{"formula": "Li6SrRh", "sg": "R-3m", "xc": "r²SCAN", "magnetic moment per formula unit [μB]": 0.00}
{"formula": "cubic Cl6 Pd1 Tl2", "sg": "Fm3̄m, no. 225", "xc": "r²SCAN", "magnetic moment per formula unit [μB]": 0.00}
{"formula": "tetragonal Ca1 Ge2 Ru2", "sg": "I4/mmm, no. 139", "xc": "r²SCAN", "magnetic moment per formula unit [μB]": 0.00}
{"formula": "monoclinic La3 Pd4 Zn7", "sg": "C2/m, no. 12", "xc": "r²SCAN", "magnetic moment per formula unit [μB]": 0.00}
{"formula": "rhombohedral Os2 Th1 W1", "sg": "R3̄m, no. 166", "xc": "r²SCAN", "magnetic moment per formula unit [μB]": 0.00}
{"formula": "Rb2Mo3O9(TeO3)", "sg": "R3", "xc": "r²SCAN", "magnetic moment per formula unit [μB]": 0.00}
{"formula": "wurtzite AgBr", "xc": "r²SCAN+rVV10", "magnetic moment per formula unit [μB]": 0.00}
{"formula": "trigonal O2 Se1 Y2", "sg": "P3̄m1, no. 164", "xc": "HSE", "magnetic moment per formula unit [μB]": 0.00}
{"formula": "rhombohedral C1 Nb1 Ti8", "sg": "R3̄m, no. 166", "xc": "r²SCAN", "magnetic moment per formula unit [μB]": 0.00}
{"formula": "brunogeierite (Fe₂GeO₄)", "xc": "vdW-DF3-opt2", "magnetic moment per formula unit [μB]": 8.00}
{"formula": "tetragonal B6 Y1", "sg": "P4/mmm, no. 123", "xc": "r²SCAN", "magnetic moment per formula unit [μB]": 0.00}
{"formula": "monoclinic O6 Re1 Ta1", "sg": "P2₁, no. 4", "xc": "r²SCAN+rVV10", "magnetic moment per formula unit [μB]": 0.00}
{"formula": "orthorhombic Ag1 Cu2 Mn1 Se4", "sg": "Fmm2, no. 42", "xc": "GGA-PBEsol", "remark": "another spin order may be lower", "magnetic moment per formula unit [μB]": 2.05}
{"formula": "orthorhombic Sn1 Ti5", "sg": "Cmcm, no. 63", "xc": "r²SCAN", "magnetic moment per formula unit [μB]": 0.04}
{"formula": "YRh3", "sg": "R-3m", "xc": "r²SCAN", "magnetic moment per formula unit [μB]": 0.00}
{"formula": "hexagonal B4 Co11 Gd3", "sg": "P6/mmm, no. 191", "xc": "r²SCAN", "remark": "the magnetic order is undecided", "magnetic moment per formula unit [μB]": 10.71}